When orthorhombic Mn₂C(011) (Pnnm, #58) is calculated with DFT-PBEsol, the work function is 4.43 eV. We ran DFT (r2SCAN) on orthorhombic LaIrO₃ (Pnma, #62) (temperature: 600 K) and found that its cubic forces at classical thermal displacements percent of harmonic is 25, its four phonon percent of heat carrying phonons scattering is 11 and its tunnelling percent of conductivity is 14. We ran DFT (r2SCAN) on triclinic Sc₃Hf₉Al₂₂Ga₂ (P1, #1) (far configuration) and found that its density of states within about 0.4 eV of the Fermi level is 0.331 states/eV per atom. We ran DFT (r2SCAN) on tetragonal AgFeOSe (P4/nmm, #129) and found that its log moment slope with log volume is 0.14 and its hydrostatic bulk modulus is 76.3 GPa. We ran DFT (r2SCAN) on HfSb2 (C2/m) and found that its shear modulus is 42 GPa and its Young's modulus is 107 GPa. When the (100) surface of AuAg4In (Cmmm) (4.1 Å film) is calculated with DFT-PBEsol (remark: doubtful), the density of states within about 0.2 eV of the Fermi level is 0.409 states/eV per atom. We ran DFT (r2SCAN) on substitutional Cu on the Hf site (CuHf) in cubic trihafnium tetranitride (1 out of 12) (remark: doubtful) and found that its substitution energy is 7.84 eV. When monoclinic BaPt₂Sb₂(110) (C2/m, #12) (19.1 Å thick) is calculated with DFT (LDA), the work function is 3.72 eV. When triclinic MnTa₂S₆ (P1̄, #2) is calculated with r²SCAN+rVV10, the elastic constant (C24) is -7.0 GPa, the elastic constant (C25) is 0.7 GPa, the elastic constant (C26) is -0.1 GPa, the elastic constant (C34) is -23.0 GPa, the elastic constant (C35) is 0.1 GPa and the elastic constant (C36) is -0.6 GPa. We ran MACE-MPA-0 (machine-learned potential) on trigonal Pb₄Ge₃Sn (P3m1, #156) and found that its elastic constant C44 is 5.03 GPa, its Poisson's ratio (Hill average) is 0.412, its longitudinal speed of sound in a polycrystal is 2.398 km/s, its transverse speed of sound in a polycrystal is 0.929 km/s and its elastic Debye temperature is 97.11 K. When monoclinic ScZrNiSi₂ (C2/m, #12) is calculated with DFT (r2SCAN), the energy of formation is -0.94 eV per atom. When tetragonal germanium (P4₃2₁2, #96) (temperature: 600 K) is calculated with DFT (r2SCAN), the median free path (heat carriers) is 160 nm, the median speed (heat carriers) is 2.7 km/s and the median lifetime (heat carriers) is 49 ps. When I-4 ZnAl2Se4(001) on P-3m1 Er2O2Se(01-11) is calculated with r²SCAN+rVV10 with HSE06 band edges (remark: 4f levels left out), the valence offset (film less substrate) is -0.69 eV and the conduction offset (film less substrate) is -0.44 eV. When HfGeSe3 (Pnma) is calculated with r²SCAN + spin-orbit coupling, the valence spin splitting is 0.00 meV, the valence spin splitting coefficient α is 0.00 eV Å, the conduction spin splitting is 0.00 meV and the conduction spin splitting coefficient α is 0.00 eV Å. We ran r²SCAN+rVV10 on tetragonal MgCrSb (P4/nmm, #129) and found that its net moment is 0.00 μB per atom. When C3H6N4O (P21/c) is calculated with r²SCAN+rVV10 shifted to the HSE06 gap, the refractive index at long wavelengths is 1.63, the electronic permittivity is 2.64, the refractive index at 589 nm is 1.64, the birefringence at long wavelengths is 0.111, the birefringence at 589 nm is 0.116 and the Abbe number is 54. When monoclinic SrLa₄O₇ (C2/m, #12) is calculated with hybrid DFT (HSE06), the computed least direct gap is 4.34 eV, the density is 6.14 g/cm³ and the energy above competing phases is 105 meV/atom. When monoclinic LaHfTa₃O₁₁ (C2, #5) is calculated with DFT (r2SCAN), the bulk over shear modulus is 2.66, the longitudinal sound speed is 5.75 km/s, the transverse sound speed is 2.88 km/s, the mean sound speed is 3.23 km/s, the Debye temperature is 406 K and the minimum lattice thermal conductivity is 1.1 W/(m K). We ran DFT (r2SCAN) on tetragonal BaPd₂O₃ (I4₁/amd, #141) (temperature: 300 K) and found that its frequency below which heat is carried in 100 nm grains (50%) is 159 cm-1 and its frequency below which heat is carried in 100 nm grains (90%) is 312 cm-1. When triclinic Mg₆Se₂TeS₃ (P1, #1) is calculated with GAM, the mean electron mass is 0.24 electron masses. When Ba2DyReO6 (Fm-3m) is calculated with DFT (r2SCAN) (remark: 4f moments left out), the log moment slope with log volume is 0.39 and the hydrostatic bulk modulus is 157 GPa. When tetragonal Sr₂NiN₂ (I4/mmm, #139) is calculated with DFT (r2SCAN), the electron mass (in the ab plane) is 6.3 m_e and the electron mass (along c) is 3.8 m_e. We ran DFT (r2SCAN) on takedaite (tricalcium borate) and found that its electron density of states mass is 0.55 m_e, its effective density of conduction states at 300 K is 1e+19 per cm³, its distance to the next conduction band is 0.87 eV, its hole mass is 1.8 m_e, its hole density of states mass is 4.3 m_e and its effective density of valence states at 300 K is 2.3e+20 per cm³. When cubic cobalt triantimonide (Im3̄, #204) (temperature: 600 K) is calculated with DFT (r2SCAN), the isotopically pure lattice thermal conductivity is 6.0 W/(m K), the isochoric heat capacity is 1.76 MJ/(m³ K), the heat capacity weighted anharmonic linewidth percent of frequency is 0.90 and the cubic forces at classical thermal displacements percent of harmonic is 20.